First-principles data

antifluorite dilithium sulfide was studied in PBE, where its lowest zone-centre optic mode frequency (negative when imaginary) equals 321.2 cm-1.

Within r2SCAN, NbTiCN [P4/mmm] is found to have a lowest zone-centre optic mode frequency (negative when imaginary) of 237.7 cm-1.

InGa2AlAs4 [I-42m] was studied in PBEsol, where its lowest zone-centre optic mode frequency (negative when imaginary) equals 64.91 cm-1, its directionally averaged lattice thermal conductivity κ_L at 300 K equals 18.07 W/(m·K), its lattice thermal conductivity perpendicular to the c axis at 300 K equals 18.66 W/(m·K), its c-axis lattice thermal conductivity at 300 K equals 16.90 W/(m·K) and its average κ_L at 300 K (isotopically pure) equals 18.20 W/(m·K).

1T-PtSe2 [P-3m1] (-3% biaxial strain in the (0001) plane) was studied in rev-vdW-DF2, where its lowest zone-centre optic mode frequency (negative when imaginary) equals 170.5 cm-1.

intermetallic CaPb₂Bi₂ [P-3m1] was studied in LDA, where its lowest zone-centre optic mode frequency (negative when imaginary) equals 27.70 cm-1.

Experimentally, SiC (4H, P63mc) at ambient pressure has a thermal conductivity of 4.9 W/(cm K) (300 K) and a thermal conductivity of 345 W/(m K) (single crystal, along c, 300 K, semi-insulating). Experimentally, SiC (hexagonal α, P63mc) at ambient pressure has a thermal conductivity of 490 W/(m K) (single crystal, in the basal plane, 298 K). Within PBEsol, 2H-SiC [P63mc] (at 1.5 GPa) is found to have a lowest zone-centre optic mode frequency (negative when imaginary) of 251.8 cm-1, a directionally averaged lattice thermal conductivity κ_L at 300 K of 519.5 W/(m·K), a lattice thermal conductivity perpendicular to the c axis at 300 K of 544.0 W/(m·K), a c-axis lattice thermal conductivity at 300 K of 470.6 W/(m·K) and an average κ_L at 300 K (isotopically pure) of 590.3 W/(m·K).

intermetallic W₄Ti [R-3m] was studied in EAM (force field), where its lowest zone-centre optic mode frequency (negative when imaginary) equals 136.6 cm-1.

Within LDA, TaP [P-6m2] (+2.4% biaxial strain in the (0001) plane) is found to have a lowest zone-centre optic mode frequency (negative when imaginary) of 339.1 cm-1.